compound & space group & method & result \\
\hline
orthorhombic Sr$_2$PdAs$_2$ & Immm & DFT (r2SCAN) & volume of the conventional unit cell 250.1 Å³; number of atoms in the cell 10; volume per atom 25.01 Å³ \\
hexagonal Ca$_9$TeSe$_2$C$_9$ & P$\bar{6}$2m & MACE-MPA-0 (machine-learned potential) & volume of the conventional unit cell (Z = 1) 409.8 Å³ \\
tetragonal Cs$_2$MgSiO$_4$ & I$\bar{4}$ & DFT (r2SCAN) & cell volume (Z = 2) 277.3 Å³ \\
WSSe & P-3m1 & GFN1-xTB (tight binding) & cell volume V 107.7 Å³; number of atoms in the cell 6 \\